At the PBE+D3(BJ) level, AlNbTe4 (P2/m) shows a cell volume of 159.0 Å³, a number of atoms in the cell of 6 and a volume per atom of 26.51 Å³.
At the r2SCAN meta-GGA level, cubic La2Zr2S7 (Fd-3m, No. 227) shows a unit cell volume of 2196 Å³, a number of atoms in the cell of 88 and a volume per atom of 24.95 Å³.
At the r2SCAN meta-GGA level, monoclinic Y3IrGe3 (C2/m, No. 12) shows a cell volume of 595.0 Å³, a number of formula units Z of 4 and a volume per atom of 21.25 Å³.
According to DFT (PBE), hexagonal Zr5Bi3P (P63/mcm, No. 193) has a volume of the unit cell of 404.7 Å³ and a number of atoms in the cell of 18.
At the MACE-MPA-0 (machine-learned potential) level, rhombohedral BaMgS2 (R-3m, No. 166) shows a unit-cell volume (hexagonal axes, Z = 3) of 303.0 Å³ and a volume per atom of 25.25 Å³.
According to DFT (PBE), orthorhombic Er3Ni6As2P4 (Immm, No. 71) has a unit cell volume (Z = 2) of 436.5 Å³.
At the HSE06 hybrid DFT level, tetragonal Na2LiAsSe4 (I-4, No. 82) shows a unit cell volume of 414.9 Å³ and a number of atoms in the cell of 16.
According to r2SCAN+D4, ScSbS3 (Pnma) has a conventional cell volume of 461.2 Å³ and a number of atoms in the cell of 20.
At the PET-MAD-S 1.6 (machine-learned potential) level, rock-salt CdSe shows a unit cell volume (8 atoms) of 183.4 Å³ and a volume per atom of 22.92 Å³.
At the DFT (PBEsol) level, Nb3Al (P4/mmm) shows a unit cell volume (Z = 1) of 68.08 Å³ and a volume per atom of 17.02 Å³.
At the r2SCAN meta-GGA level, V4WIr5 (P4/mmm) shows a unit cell volume of 139.4 Å³, a number of atoms in the cell of 10 and a volume per atom of 13.94 Å³.
At the r2SCAN meta-GGA level, orthorhombic Be2Ge3O8 (Pmn21, No. 31) shows a unit cell volume (52 atoms) of 448.2 Å³.
At the DFT (PBE) level, tetragonal BiAlO3 (I4/mcm, No. 140) shows a unit cell volume of 220.3 Å³, a number of formula units Z of 4 and a volume per atom of 11.02 Å³.
At the PBE+D3 level, tetragonal In2PAs (P-4m2, No. 115) shows a unit cell volume of 111.1 Å³ and a number of formula units Z of 1.
According to r2SCAN+rVV10, triclinic Ag3Au5S4 (P-1, No. 2) has a cell volume V (Z = 1) of 265.4 Å³.
At the r2SCAN meta-GGA level, hexagonal TbNi4B (P6/mmm, No. 191) shows a cell volume (12 atoms) of 145.7 Å³ and a volume per atom of 12.14 Å³.
At the r2SCAN meta-GGA level, Ag2S (Cmcm) shows a volume of the conventional unit cell (Z = 4) of 244.6 Å³.
According to r2SCAN+D3(BJ)+SOC, β-pyrochlore CsOs2O6 has a conventional cell volume (72 atoms) of 1041 Å³.
At the HSE06 hybrid DFT level, Ca2MgSbBi (Cmc21) shows a cell volume V of 612.1 Å³ and a number of atoms in the cell of 20.
At the r2SCAN meta-GGA level, monoclinic SrScO2 (P21/m, No. 11) shows a unit cell volume (Z = 20) of 1584 Å³ and a volume per atom of 19.80 Å³.
According to DFT (PBEsol), rhombohedral CaCrBr6 (R-3, No. 148) has a unit cell volume (hexagonal axes, Z = 3) of 653.7 Å³.
At the CHGNet 0.3.0 (machine-learned potential) level, rhombohedral VFe4AlSi2 (R3m, No. 160) shows a volume of the unit cell (hexagonal axes) of 532.5 Å³, a number of atoms in the cell of 48 and a volume per atom of 11.09 Å³.
At the OFR2 level, YRhCuZn (F-43m) shows a unit cell volume of 261.2 Å³, a number of atoms in the cell of 16 and a volume per atom of 16.33 Å³.
According to r2SCAN meta-GGA, Ba3AlSnF5 (P63mc) has a unit cell volume (20 atoms) of 452.0 Å³.
At the rSCAN level, orthorhombic K2AuP (Cmcm, No. 63) shows a cell volume V of 447.7 Å³ and a number of atoms in the cell of 16.
According to r2SCAN meta-GGA, rhombohedral LiSc2BiO6 (R3, No. 146) has a unit-cell volume (hexagonal axes) of 359.0 Å³ and a number of formula units Z of 3.
According to MACE-MPA-0 (machine-learned potential), rhombohedral W4C3 (R-3m, No. 166) has a unit-cell volume (hexagonal axes, Z = 3) of 235.8 Å³.
At the MACE-MPA-0 (machine-learned potential) level, monoclinic ZrTaO4 (P21/c, No. 14) shows a volume of the conventional unit cell (12 atoms) of 151.5 Å³ and a volume per atom of 12.63 Å³.
According to r2SCAN meta-GGA, LaTh3Zn2 (Fmm2) has a cell volume V of 653.1 Å³ and a number of formula units Z of 4.
At the r2SCAN meta-GGA level, orthorhombic Be3CrN4 (Pmn21, No. 31) shows a cell volume V of 131.4 Å³ and a number of atoms in the cell of 16.
At the r2SCAN meta-GGA level, La4MgRu2 (P1) shows a volume of the conventional unit cell (14 atoms) of 417.5 Å³.
According to DFT (PBEsol), Rb2KYF6 (Fm-3m) has a cell volume (Z = 4) of 804.1 Å³.